DFT results

We ran r2SCAN on CaAg4Bi (F-43m) and found that its density of states at the Fermi level with spin-orbit coupling is 0.41 per eV per atom. We ran r2SCAN on PtY₅S₄ (I4/mmm) and found that its density of states at the Fermi level with spin-orbit coupling is 0.42 per eV per atom and its cohesive energy including spin-orbit coupling is 5.78 eV per atom. We ran r2SCAN on In₄PtLa (Cmcm) and found that its density of states at the Fermi level with spin-orbit coupling is 0.32 per eV per atom. When Zn₂AcCa (Fm-3m) is calculated with r2SCAN, the density of states at the Fermi level with spin-orbit coupling is 0.64 per eV per atom. When InCu₂Pt₉ (P4/mmm) is calculated with r2SCAN, the density of states at the Fermi level with spin-orbit coupling is 0.83 per eV per atom. We ran r2SCAN on AgPt₃Ca₂Ge₄ (P-4m2) and found that its density of states at the Fermi level with spin-orbit coupling is 0.38 per eV per atom. We ran r2SCAN on AuCo₂La₅ (I4/mcm) and found that its density of states at the Fermi level with spin-orbit coupling is 0.79 per eV per atom. We ran r2SCAN on Sc4CuC2Sb (P-6m2) and found that its density of states at the Fermi level with spin-orbit coupling is 0.35 per eV per atom. We ran r2SCAN on Ir₂CoMo (Cmcm) and found that its density of states at the Fermi level with spin-orbit coupling is 0.54 per eV per atom. When L12 Pb₃Pu is calculated with r2SCAN, the density of states at the Fermi level with spin-orbit coupling is 1.03 per eV per atom. We ran r2SCAN on AlTaPt₂ (P4/mmm) and found that its density of states at the Fermi level with spin-orbit coupling is 0.57 per eV per atom and its cohesive energy including spin-orbit coupling is 6.17 eV per atom. When Zn₃PtNi₂La₃ (P-62m) is calculated with r2SCAN, the density of states at the Fermi level with spin-orbit coupling is 0.71 per eV per atom and the cohesive energy including spin-orbit coupling is 3.89 eV per atom. When Ti2PtP2 (P63/mmc) is calculated with r2SCAN, the density of states at the Fermi level with spin-orbit coupling is 0.37 per eV per atom and the cohesive energy including spin-orbit coupling is 5.23 eV per atom. When Sc₅Sb₃S (P6₃/mcm) is calculated with r2SCAN, the density of states at the Fermi level with spin-orbit coupling is 0.62 per eV per atom. When BiBa₂Sb (Amm2) is calculated with r²SCAN+rVV10, the density of states at the Fermi level with spin-orbit coupling is 0.31 per eV per atom. When Tl4AgSn3Br12 (Im-3m) is calculated with r²SCAN+rVV10, the density of states at the Fermi level with spin-orbit coupling is 0.18 per eV per atom. When CuPdSr₂Sb₂ (P-6m2) is calculated with r²SCAN+rVV10, the density of states at the Fermi level with spin-orbit coupling is 0.25 per eV per atom. We ran r²SCAN+rVV10 on Cs3KPu2Br9 (C2/m) and found that its density of states at the Fermi level with spin-orbit coupling is 0.45 per eV per atom. We ran r2SCAN on Pt₂Pd₄Nb (P1) and found that its density of states at the Fermi level with spin-orbit coupling is 0.62 per eV per atom. When L10 NiPt (P4/mmm) is calculated with r2SCAN, the density of states at the Fermi level with spin-orbit coupling is 1.00 per eV per atom and the cohesive energy including spin-orbit coupling is 4.98 eV per atom. We ran r2SCAN on SnIn (Cmmm) and found that its density of states at the Fermi level with spin-orbit coupling is 0.48 per eV per atom. We ran r2SCAN on W₂YSi₂ (I4/mmm) and found that its density of states at the Fermi level with spin-orbit coupling is 0.66 per eV per atom and its cohesive energy including spin-orbit coupling is 6.11 eV per atom. When Ru₂TaSc (Fm-3m) is calculated with r2SCAN, the density of states at the Fermi level with spin-orbit coupling is 0.10 per eV per atom and the cohesive energy including spin-orbit coupling is 6.62 eV per atom. When Pt2Zn3In2 (P63/mmc) is calculated with r2SCAN, the density of states at the Fermi level with spin-orbit coupling is 0.37 per eV per atom. When Pt2SnSb (P-6m2) is calculated with r2SCAN, the density of states at the Fermi level with spin-orbit coupling is 0.36 per eV per atom. We ran r²SCAN+rVV10 on Sn₂InSe₄ (I-42d) and found that its density of states at the Fermi level with spin-orbit coupling is 0.25 per eV per atom. We ran r2SCAN on CrWV₃ (C2/m) and found that its density of states at the Fermi level with spin-orbit coupling is 1.04 per eV per atom and its cohesive energy including spin-orbit coupling is 4.98 eV per atom. When La2SnSb (Cmcm) is calculated with r²SCAN+rVV10, the density of states at the Fermi level with spin-orbit coupling is 0.50 per eV per atom. When Zn₃Pt₂PdZr₃ (P-62m) is calculated with r2SCAN, the density of states at the Fermi level with spin-orbit coupling is 0.54 per eV per atom. When Ag3NpBr8 (R-3m) is calculated with r²SCAN+rVV10, the density of states at the Fermi level with spin-orbit coupling is 0.62 per eV per atom. We ran r2SCAN on ZnRu₂W (Fm-3m) and found that its density of states at the Fermi level with spin-orbit coupling is 0.12 per eV per atom and its cohesive energy including spin-orbit coupling is 5.49 eV per atom. We ran r2SCAN on Pt₃Sr₂Si (Pmm2) and found that its density of states at the Fermi level with spin-orbit coupling is 0.42 per eV per atom.